r2SCAN run on rhombohedral K2CsSbF6 (space group R3) finished: quadrupole coupling size (Sb) = 329 MHz, highest NQR line (Sb) = 98.7 MHz
r²SCAN+U run on monoclinic NbCrLi4O6 (space group C2) finished: quadrupole coupling size (Nb) = 18.9 MHz, highest NQR line (Nb) = 3.04 MHz
r2SCAN run on Pd4Pt4Zn (space group I4/mmm) finished: quadrupole coupling size (Zn) = 2.51 MHz, highest NQR line (Zn) = 0.753 MHz
r2SCAN run on NiPt5Sb (space group P4/mmm) finished: quadrupole coupling size (Sb) = 93.2 MHz, highest NQR line (Sb) = 28.0 MHz
r2SCAN run on tetragonal InNb2Hf (space group P4/mmm) finished: quadrupole coupling size (Nb) = 30.8 MHz, highest NQR line (Nb) = 5.10 MHz, field gradient Vzz (In) = -2.45 ×10²¹ V/m², field gradient's asymmetry (In) = 0.00, quadrupole coupling size (In) = 45.7 MHz, highest NQR line (In) = 7.61 MHz
r2SCAN run on orthorhombic BiAu10Sr (space group Pmmm) finished: quadrupole coupling size (Bi) = 230 MHz, highest NQR line (Bi) = 38.4 MHz
r²SCAN+rVV10 run on orthorhombic TiO7I2 (space group Cmc21) finished: quadrupole coupling size (I) = 973 MHz, highest NQR line (I) = 286 MHz
r²SCAN+U run on rhombohedral Sc2NiGeO6 (space group R3) finished: quadrupole coupling size (Ge) = 3.39 MHz, highest NQR line (Ge) = 0.565 MHz
r²SCAN+rVV10 run on C12H8Cl2N4Ni (space group P21/c) finished: quadrupole coupling size (Cl) = 18.0 MHz, highest NQR line (Cl) = 9.25 MHz
r2SCAN run on tetragonal NiTiBaP2 (space group I-4m2) finished: quadrupole coupling size (Ti) = 21.8 MHz, highest NQR line (Ti) = 4.68 MHz, field gradient Vzz (Ni) = 2.71 ×10²¹ V/m², field gradient's asymmetry (Ni) = 0.00, quadrupole coupling size (Ni) = 10.6 MHz, highest NQR line (Ni) = 5.31 MHz
r2SCAN run on hexagonal Mn3CaGe2 (space group P63/mmc) finished: quadrupole coupling size (Ge) = 24.5 MHz, highest NQR line (Ge) = 4.09 MHz
r2SCAN run on monoclinic CoAsTe (space group P21/c) finished: quadrupole coupling size (As) = 160 MHz, highest NQR line (As) = 79.8 MHz, field gradient Vzz (Te) = 17.9 ×10²¹ V/m², field gradient's asymmetry (Te) = 0.80